Computed values

stillwellite-type PbBPO5, -1.2% equibiaxial strain in (10-10) | r2SCAN | calculated Eg^dir: 5.281 eV